DFT results

At the DFT (r2SCAN) level, CsSc3(SeO3)2F6 (P-3m1) shows a field gradient Vzz (O) of 13.6 ×10²¹ V/m², a field gradient's asymmetry (O) of 0.00, a quadrupole coupling size (O) of 8.39 MHz, a highest NQR line (O) of 2.52 MHz, a field gradient Vzz (F) of 5.49 ×10²¹ V/m² and a field gradient's asymmetry (F) of 0.10.
At the r2SCAN+rVV10 level, LiCsSbCl$_6$ (P312, #149) shows a field gradient Vzz (Cs) of -7.30 ×10²¹ V/m², a field gradient's asymmetry (Cs) of 0.00, a quadrupole coupling size (Cs) of 0.606 MHz, a highest NQR line (Cs) of 0.130 MHz, a field gradient Vzz (Li) of 0.00 ×10²¹ V/m² and a field gradient Vzz (Sb) of -0.37 ×10²¹ V/m².
According to DFT (r2SCAN), Zn$_3$Ag (Pmm2, #25) has a field gradient Vzz (Ag) of -1.63 ×10²¹ V/m² and a field gradient's asymmetry (Ag) of 0.39.
At the DFT (r2SCAN) level, TaAm$_2$AlO$_6$ (I4/m, #87) shows a field gradient Vzz (Al) of 0.116 ×10²¹ V/m², a field gradient's asymmetry (Al) of 0.00, a quadrupole coupling size (Al) of 0.411 MHz, a highest NQR line (Al) of 0.123 MHz, a field gradient Vzz (Ta) of 0.48 ×10²¹ V/m² and a field gradient's asymmetry (Ta) of 0.00.
According to DFT (r2SCAN), ZnZr$_4$ (I4/m, #87) has a field gradient Vzz (Zr) of 3.01 ×10²¹ V/m², a field gradient's asymmetry (Zr) of 0.51, a quadrupole coupling size (Zr) of 12.8 MHz, a highest NQR line (Zr) of 3.67 MHz, a field gradient Vzz (Zn) of 0.70 ×10²¹ V/m² and a field gradient's asymmetry (Zn) of 0.00.
At the DFT (r2SCAN) level, monazite EuPO$_4$ shows a field gradient Vzz (P) of -0.92 ×10²¹ V/m² and a field gradient's asymmetry (P) of 0.47.
According to DFT (r2SCAN), Ba2RhIrZn6 (R-3m) has a field gradient Vzz (Ba) of -0.84 ×10²¹ V/m², a field gradient's asymmetry (Ba) of 0.00, a quadrupole coupling size (Ba) of 4.79 MHz, a highest NQR line (Ba) of 2.40 MHz, a field gradient Vzz (Rh) of 3.25 ×10²¹ V/m² and a field gradient's asymmetry (Rh) of 0.00.
At the DFT (r2SCAN) level, PtIrRhTa (Pmmm, #47) shows a field gradient Vzz (Ta) of 3.30 ×10²¹ V/m², a quadrupole coupling size (Ta) of 253 MHz, a highest NQR line (Ta) of 54.1 MHz, a field gradient Vzz (Rh) of 2.33 ×10²¹ V/m² and a field gradient's asymmetry (Rh) of 0.76.
At the DFT (r2SCAN) level, TaCo6Ga5 (Cmmm) shows a field gradient Vzz (Ta) of 3.10 ×10²¹ V/m², a field gradient's asymmetry (Ta) of 0.37, a quadrupole coupling size (Ta) of 238 MHz and a highest NQR line (Ta) of 50.2 MHz.
At the DFT (r2SCAN) level, Al$_3$PtSr (Pnma, #62) shows a field gradient Vzz (Sr) of 5.32 ×10²¹ V/m², a field gradient's asymmetry (Sr) of 0.35, a quadrupole coupling size (Sr) of 39.2 MHz and a highest NQR line (Sr) of 6.47 MHz.
At the r2SCAN+rVV10 level, SnGe$_4$Te$_5$ (Immm, #71) shows a field gradient Vzz (Sn) of -4.11 ×10²¹ V/m².
According to r2SCAN+rVV10, C$_2$H$_6$ClCuN$_7$ (P2$_1$/c, #14) has a field gradient Vzz (Cu) of -9.79 ×10²¹ V/m², a field gradient's asymmetry (Cu) of 0.17, a quadrupole coupling size (Cu) of 52.1 MHz, a highest NQR line (Cu) of 26.2 MHz, a field gradient Vzz (Cl) of 33.1 ×10²¹ V/m² and a field gradient's asymmetry (Cl) of 0.10.
At the r2SCAN+rVV10 level, KCu2AsBr6 (R-3) shows a field gradient Vzz (Br) of 27.9 ×10²¹ V/m², a field gradient's asymmetry (Br) of 0.76, a quadrupole coupling size (Br) of 208 MHz and a highest NQR line (Br) of 114 MHz.
At the r2SCAN+rVV10 level, BiPtLa$_3$ (Cmcm, #63) shows a field gradient Vzz (Bi) of -2.73 ×10²¹ V/m², a quadrupole coupling size (Bi) of 27.9 MHz and a highest NQR line (Bi) of 4.61 MHz.
According to r2SCAN+rVV10, Bi$_2$FrCl$_7$ (Cmmm, #65) has a field gradient Vzz (Fr) of -9.56 ×10²¹ V/m², a field gradient's asymmetry (Fr) of 0.90, a field gradient Vzz (Bi) of 11.3 ×10²¹ V/m², a field gradient's asymmetry (Bi) of 0.67, a quadrupole coupling size (Bi) of 115 MHz and a highest NQR line (Bi) of 18.4 MHz.
According to DFT (r2SCAN), Ga$_5$NiCa (P4/mmm, #123) has a field gradient Vzz (Ca) of 0.29 ×10²¹ V/m², a field gradient's asymmetry (Ca) of 0.00, a quadrupole coupling size (Ca) of 0.284 MHz, a highest NQR line (Ca) of 0.061 MHz, a field gradient Vzz (Ni) of -1.38 ×10²¹ V/m² and a field gradient's asymmetry (Ni) of 0.00.
At the DFT (r2SCAN) level, Y3Ru2Rh (P4/mmm) shows a field gradient Vzz (Ru) of 1.07 ×10²¹ V/m², a field gradient's asymmetry (Ru) of 0.00, a quadrupole coupling size (Ru) of 11.9 MHz, a highest NQR line (Ru) of 3.56 MHz, a field gradient Vzz (Rh) of -1.65 ×10²¹ V/m² and a field gradient's asymmetry (Rh) of 0.00.
At the DFT (r2SCAN) level, LuCdSn (I4/mmm) shows a field gradient Vzz (Lu) of 5.71 ×10²¹ V/m², a field gradient's asymmetry (Lu) of 0.00, a quadrupole coupling size (Lu) of 482 MHz, a highest NQR line (Lu) of 103 MHz, a field gradient Vzz (Cd) of 3.35 ×10²¹ V/m² and a field gradient's asymmetry (Cd) of 0.76.
At the DFT (r2SCAN) level, Sn$_4$RhSc (I4/mcm, #140) shows a field gradient Vzz (Sc) of -2.42 ×10²¹ V/m², a field gradient's asymmetry (Sc) of 0.00, a quadrupole coupling size (Sc) of 12.9 MHz, a highest NQR line (Sc) of 2.75 MHz, a field gradient Vzz (Sn) of 13.8 ×10²¹ V/m² and a field gradient's asymmetry (Sn) of 0.03.
According to DFT (r2SCAN), Hf₄Co₂IrCu (R-3m) has a field gradient Vzz (Co) of 0.08 ×10²¹ V/m², a field gradient's asymmetry (Co) of 0.00, a quadrupole coupling size (Co) of 0.808 MHz, a highest NQR line (Co) of 0.173 MHz, a field gradient Vzz (Cu) of -0.20 ×10²¹ V/m² and a field gradient's asymmetry (Cu) of 0.00.
At the r2SCAN+rVV10 level, C14H14CdN6O3S2 (C2/c) shows a field gradient Vzz (Cd) of 8.12 ×10²¹ V/m², a field gradient's asymmetry (Cd) of 0.65, a field gradient Vzz (S) of 21.2 ×10²¹ V/m², a field gradient's asymmetry (S) of 0.19, a quadrupole coupling size (S) of 35.5 MHz and a highest NQR line (S) of 17.9 MHz.
According to DFT (r2SCAN), TiPtAu (P4/nmm) has a field gradient Vzz (Ti) of -0.31 ×10²¹ V/m², a field gradient's asymmetry (Ti) of 0.00, a quadrupole coupling size (Ti) of 1.84 MHz and a highest NQR line (Ti) of 0.393 MHz.
According to r2SCAN+rVV10, Li$_2$CsBrCl$_2$ (Cmcm, #63) has a field gradient Vzz (Cl) of -1.21 ×10²¹ V/m², a field gradient's asymmetry (Cl) of 0.29, a quadrupole coupling size (Cl) of 2.39 MHz and a highest NQR line (Cl) of 1.21 MHz.
According to DFT (r2SCAN), In$_2$La$_5$ (C2/c, #15) has a field gradient Vzz (In) of 6.35 ×10²¹ V/m², a field gradient's asymmetry (In) of 0.97, a quadrupole coupling size (In) of 119 MHz and a highest NQR line (In) of 18.2 MHz.
According to DFT (r2SCAN), RuNi$_{14}$Fe (Amm2, #38) has a field gradient Vzz (Fe) of -3.24 ×10²¹ V/m², a field gradient's asymmetry (Fe) of 0.01, a field gradient Vzz (Ru) of -2.45 ×10²¹ V/m², a field gradient's asymmetry (Ru) of 0.12, a quadrupole coupling size (Ru) of 27.2 MHz and a highest NQR line (Ru) of 8.14 MHz.
According to DFT (r2SCAN), InCuNiSr (R3m, #160) has a field gradient Vzz (In) of 21.7 ×10²¹ V/m², a field gradient's asymmetry (In) of 0.00, a quadrupole coupling size (In) of 404 MHz and a highest NQR line (In) of 67.4 MHz.
At the DFT (r2SCAN) level, Na2LiUSe4 (Fmmm) shows a field gradient Vzz (Li) of 0.035 ×10²¹ V/m², a field gradient's asymmetry (Li) of 0.47, a quadrupole coupling size (Li) of 0.034 MHz and a highest NQR line (Li) of 0.018 MHz.
At the DFT (r2SCAN) level, ZnFe$_3$Mn$_2$ (P4/mmm, #123) shows a field gradient Vzz (Mn) of -2.22 ×10²¹ V/m², a field gradient's asymmetry (Mn) of 0.00, a quadrupole coupling size (Mn) of 17.7 MHz, a highest NQR line (Mn) of 5.31 MHz, a field gradient Vzz (Zn) of -3.15 ×10²¹ V/m² and a field gradient's asymmetry (Zn) of 0.00.
According to r2SCAN+U, Ra2Cu(OH)6 (P21/c) has a field gradient Vzz (Ra) of -12.5 ×10²¹ V/m², a field gradient's asymmetry (Ra) of 0.82, a field gradient Vzz (Cu) of -9.29 ×10²¹ V/m², a field gradient's asymmetry (Cu) of 0.08, a quadrupole coupling size (Cu) of 49.4 MHz and a highest NQR line (Cu) of 24.7 MHz.
At the DFT (r2SCAN) level, Pt$_5$Pd$_2$P$_2$ (P-1, #2) shows a field gradient Vzz (P) of -2.33 ×10²¹ V/m² and a field gradient's asymmetry (P) of 0.79.
According to r2SCAN+rVV10, V$_2$MnAg$_2$Te$_6$ (C2/m, #12) has a field gradient Vzz (Ag) of -3.47 ×10²¹ V/m², a field gradient's asymmetry (Ag) of 0.18, a field gradient Vzz (Mn) of 2.00 ×10²¹ V/m², a field gradient's asymmetry (Mn) of 0.21, a quadrupole coupling size (Mn) of 15.9 MHz and a highest NQR line (Mn) of 4.73 MHz.
At the DFT (r2SCAN) level, La2FeN2 (I4/mmm) shows a field gradient Vzz (N) of -0.56 ×10²¹ V/m², a field gradient's asymmetry (N) of 0.00, a quadrupole coupling size (N) of 0.274 MHz and a highest NQR line (N) of 0.206 MHz.